{"formula": "HfMoSi2C4", "sg": "P3m1", "xc": "HISS", "cell volume V [Å³]": 97.32, "number of atoms in the cell": 8, "volume per atom [Å³]": 12.16}